Simulation summary

r2SCAN+rVV10 gives ordered PbWS1.5Se2.5 (P3m1) a density of states within about 0.4 eV of the Fermi energy of 0.497 states/eV per atom.
LDA+U gives ordered EuMgSi0.5Ge0.5 (Pmc2_1) a density of states within about 0.4 eV of the Fermi energy of 0.247 states/eV per atom, a spin polarisation of the electronic states near the Fermi level of 38.18 % and a largest atomic spin magnetic moment of 6.745 μ_B.
r2SCAN meta-GGA gives the neutral Nb vacancy in ZrNbGa (P4/nmm) (supercell of 24 atoms) a density of states within about 0.4 eV of the Fermi energy of 0.780 states/eV per atom.
HISS predicts that the neutral Se vacancy (site 3 of 3) in TiSnS2Se2 (Cm) (supercell of 36 atoms) (remark: doubtful: the run may have ended in a false, metastable or unconverged electronic or spin state) has a density of states within about 0.4 eV of the Fermi energy of 0.214 states/eV per atom.
optB88-vdW predicts that Os2PO5 (I4_1/amd) has a density of states within about 0.4 eV of the Fermi energy of 0.117 states/eV per atom.
AM05 predicts that a neutral Ba vacancy in Ba2AuN2 (P-1) (30-atom cell) has a density of states within about 0.4 eV of the Fermi energy of 0.566 states/eV per atom.
r2SCAN+D3(BJ)-ATM gives the neutral H interstitial in Ti6TaAlC4 (P-6m2) (supercell of 48 atoms) a density of states within about 0.4 eV of the Fermi energy of 0.433 states/eV per atom.
r2SCAN meta-GGA predicts that a Cu-on-Pd substitution (site 2 of 3) in Ba2Pd4As3Bi (C222) (1 of 12 replaced) has a density of states within about 0.4 eV of the Fermi energy of 0.500 states/eV per atom.
optB88-vdW gives a Ga-on-Al substitution in B2 PdAl (1 of 16 replaced) a density of states within about 0.4 eV of the Fermi energy of 0.335 states/eV per atom.
HSE06 hybrid DFT gives Au4Al2Sn3BiSb2 (I-42m) (in the unit cell of Au4In2Sn3BiSb2) a density of states within about 0.4 eV of the Fermi energy of 0.359 states/eV per atom.
DFT (PBEsol) predicts that a 2D sheet of In2GaV3C3Ge3 has a density of states within about 0.4 eV of the Fermi energy of 0.490 states/eV per atom.
DFT (PBEsol) predicts that a neutral Ti vacancy (14-fold site) in Ti3WCo2 (P4/mmm) (24-atom cell) has a density of states within about 0.4 eV of the Fermi energy of 0.995 states/eV per atom.